Compound  Symmetry  Theory  Electron effective mass m* [m0]
SrSn3Se4  Pm  r2SCAN+rVV10  0.27
Hg2Mg2STe2Se  Amm2  MS0  0.11
Mg2LaZnSb3  P6_3/mmc  DFT-HSE06  0.43
MgCo4O8  R3m  r2SCAN+U  2.90